When TlAsSe2 (P21/c) is calculated with B3LYP (remark: it relaxed far from the starting structure), the unit cell volume (64 atoms) is 2319 Å³.
We ran r2SCAN on the Ti-Mn-Ru compound Ti₄MnRu₃ (P4/mmm, #123) and found that its unit cell volume (Z = 1) is 115.0 Å³.
When BiMnRhSe₄ (bismuth manganese rhodium selenide) (C2/m, #12) is calculated with r²SCAN+rVV10, the unit cell volume (28 atoms) is 602.8 Å³ and the volume per atom is 21.53 Å³.
We ran r²SCAN+rVV10 on shandite-type Ni3Sn2S2 (R-3m) and found that its unit cell volume (hexagonal axes, 21 atoms) is 336.2 Å³.
We ran PET-OMAD-S (machine-learned potential) on SiGe (P6₃/mmc, #194) and found that its unit cell volume is 70.34 Å³ and its number of formula units Z is 2.
When In₂Sb₂S₃Se₃ (R3m, #160) is calculated with r²SCAN+D3(BJ), the unit cell volume (hexagonal axes) is 744.1 Å³, the number of atoms in the cell is 30 and the volume per atom is 24.80 Å³.
We ran r2SCAN on Ge₅Si (P2₁/m, #11) and found that its unit cell volume (Z = 2) is 267.6 Å³ and its volume per atom is 22.30 Å³.
We ran r²SCAN+rVV10 on Ti(CO₃)₂ (I4̄2d, #122) and found that its unit cell volume is 427.3 Å³ and its number of formula units Z is 4.
We ran r2SCAN on Ba₄AlIr₂O₁₀ (barium aluminum iridium oxide) (Cmc2₁, #36) and found that its unit cell volume is 990.8 Å³, its number of formula units Z is 4 and its volume per atom is 14.57 Å³.
We ran PBEsol on the Zn-Sc-Zr compound ZnScZr₂ (P4mm, #99) and found that its unit cell volume (Z = 1) is 80.90 Å³ and its volume per atom is 20.22 Å³.
We ran SCAN+rVV10 on 9R perovskite BaSiO₃ and found that its unit cell volume (hexagonal axes) is 527.7 Å³ and its number of formula units Z is 9.
When Ge₃PbC₄ (Pm, #6) is calculated with PBEsol, the unit cell volume (Z = 1) is 117.5 Å³.
We ran r2SCAN on CoPd₂Sb₈ (cobalt palladium antimonide) (P1̄, #2) and found that its unit cell volume is 259.7 Å³, its number of atoms in the cell is 11 and its volume per atom is 23.61 Å³.
When Eu2O2Br (I4/mmm) is calculated with r2SCAN, the unit cell volume is 211.1 Å³ and the number of formula units Z is 2.
We ran r2SCAN on Ti₇NbN₈ (titanium niobium nitride) (P6₃/mmc, #194) and found that its unit cell volume (Z = 2) is 307.8 Å³.
We ran HSE06 on Hf₂N₂Se (P6₃/mmc, #194) and found that its unit cell volume is 149.1 Å³, its number of atoms in the cell is 10 and its volume per atom is 14.91 Å³.
When Ni2In3 (P-3m1) is calculated with PBE, the unit cell volume (5 atoms) is 91.39 Å³.
When Cs₂NaNbSe₄ (cesium sodium niobium selenide) (I4̄2m, #121) is calculated with r2SCAN, the unit cell volume is 569.6 Å³ and the number of formula units Z is 2.
When Ga₄NAs₃ (R3m, #160) is calculated with PBE, the unit cell volume (hexagonal axes, Z = 3) is 497.0 Å³.
We ran PET-MAD-S 1.6 (machine-learned potential) on the La-Pt-In compound La₂Pt₂In (P4/mbm, #127) and found that its unit cell volume (10 atoms) is 248.1 Å³.
We ran r2SCAN on the Sr-Ni-Sn compound Sr₃NiSn₃ (C2/m, #12) and found that its unit cell volume (28 atoms) is 836.9 Å³.
When Ru2Ir2Co (Immm) is calculated with PET-OMat-S (machine-learned potential), the unit cell volume (Z = 2) is 135.1 Å³ and the volume per atom is 13.51 Å³.
We ran PBEsol on Mg2Rh3Sb (R-3m) and found that its unit cell volume (hexagonal axes) is 307.3 Å³, its number of formula units Z is 3 and its volume per atom is 17.07 Å³.
We ran r2SCAN on V2Mn5Co2Ga3 (Immm) and found that its unit cell volume is 308.9 Å³ and its number of formula units Z is 2.